Calculated properties

When VMo$_3$WC$_5$ in Amm2, No. 38 is calculated with PBEsol, the cell volume V (Z = 2) is 199.8 Å³ and the volume per atom is 9.989 Å³.